DFT results

Q: What does SevenNet-0 (machine-learned potential) give for YTi2Rh3 [P4/mmm]?
A: The volume of the conventional unit cell (Z = 1) is 101.2 Å³.